Computed values

When orthorhombic Mg$_{2}$VO$_{2}$(BO$_{3}$) (Pbam) is calculated with r2SCAN+U, the field gradient Vzz (V) is -6.39 ×10²¹ V/m², the field gradient's asymmetry (V) is 0.96, the quadrupole coupling size (V) is 8.03 MHz, the highest NQR line (V) is 1.55 MHz, the field gradient Vzz (B) is 2.73 ×10²¹ V/m² and the field gradient's asymmetry (B) is 0.07.
We ran r2SCAN+rVV10 on triclinic C$_{10}$H$_{11}$NO$_{4}$ (P$\bar{1}$) and found that its field gradient Vzz (N) is -4.98 ×10²¹ V/m², its field gradient's asymmetry (N) is 0.33, its quadrupole coupling size (N) is 2.46 MHz and its highest NQR line (N) is 2.05 MHz.
When YSn3Se6 (P21/m) is calculated with r2SCAN+rVV10, the field gradient Vzz (Y) is 1.32 ×10²¹ V/m² and the field gradient's asymmetry (Y) is 0.08.
When Mg3MnTe4 (P-4m2) is calculated with r2SCAN+rVV10, the field gradient Vzz (Mn) is 0.54 ×10²¹ V/m², the field gradient's asymmetry (Mn) is 0.00, the quadrupole coupling size (Mn) is 4.29 MHz and the highest NQR line (Mn) is 1.29 MHz.
When Cs3CeAc3S8 (R-3m) is calculated with r2SCAN+rVV10, the field gradient Vzz (Cs) is -11.3 ×10²¹ V/m², the field gradient's asymmetry (Cs) is 0.16, the quadrupole coupling size (Cs) is 0.938 MHz, the highest NQR line (Cs) is 0.201 MHz, the field gradient Vzz (Ce) is 8.06 ×10²¹ V/m² and the field gradient's asymmetry (Ce) is 0.00.
We ran r²SCAN on orthorhombic Ti$_{3}$AlN (Cmcm) and found that its field gradient Vzz (Al) is 2.87 ×10²¹ V/m², its field gradient's asymmetry (Al) is 0.54, its quadrupole coupling size (Al) is 10.2 MHz, its highest NQR line (Al) is 2.91 MHz, its field gradient Vzz (N) is 0.76 ×10²¹ V/m² and its field gradient's asymmetry (N) is 0.43.
When monoclinic FeNi$_{2}$Pt$_{8}$ (C2/m) is calculated with r²SCAN, the field gradient Vzz (Fe) is 1.12 ×10²¹ V/m², the field gradient's asymmetry (Fe) is 0.86, the field gradient Vzz (Ni) is 3.94 ×10²¹ V/m², the field gradient's asymmetry (Ni) is 0.97, the quadrupole coupling size (Ni) is 15.4 MHz and the highest NQR line (Ni) is 8.84 MHz.
When orthorhombic LiMgPO$_{4}$ (Pnma) is calculated with r²SCAN, the field gradient Vzz (Li) is -0.076 ×10²¹ V/m², the field gradient's asymmetry (Li) is 0.24, the quadrupole coupling size (Li) is 0.073 MHz, the highest NQR line (Li) is 0.037 MHz, the field gradient Vzz (Mg) is 1.14 ×10²¹ V/m² and the field gradient's asymmetry (Mg) is 0.16.
When orthorhombic Y$_{3}$Ni$_{4}$Zn$_{4}$ (Immm) is calculated with r²SCAN, the field gradient Vzz (Zn) is -3.33 ×10²¹ V/m², the field gradient's asymmetry (Zn) is 0.17, the quadrupole coupling size (Zn) is 9.83 MHz and the highest NQR line (Zn) is 2.93 MHz.
When Sr2Pd3Sn2 (C2/m) is calculated with r²SCAN, the field gradient Vzz (Sr) is -5.50 ×10²¹ V/m², the field gradient's asymmetry (Sr) is 0.67, the quadrupole coupling size (Sr) is 40.5 MHz, the highest NQR line (Sr) is 6.51 MHz, the field gradient Vzz (Sn) is -6.45 ×10²¹ V/m² and the field gradient's asymmetry (Sn) is 0.34.
When SrAg2RuF8 (P2/m) is calculated with r²SCAN, the field gradient Vzz (Ru) is 17.2 ×10²¹ V/m², the field gradient's asymmetry (Ru) is 0.32, the quadrupole coupling size (Ru) is 192 MHz and the highest NQR line (Ru) is 56.4 MHz.
When tetragonal NbGe$_{2}$ (I4/mmm) is calculated with r²SCAN, the field gradient Vzz (Nb) is 2.37 ×10²¹ V/m², the field gradient's asymmetry (Nb) is 0.00, the quadrupole coupling size (Nb) is 18.3 MHz, the highest NQR line (Nb) is 3.05 MHz, the field gradient Vzz (Ge) is 0.52 ×10²¹ V/m² and the field gradient's asymmetry (Ge) is 0.00.